First-principles data

* cubic RbH(110) with a cubic InAs(110) overlayer, lattice match 3: r²SCAN+rVV10 work of interfacial separation 1.01 J/m², shortest distance across the interface 1.88 angstrom, potential step due to the interface dipole 3.30 eV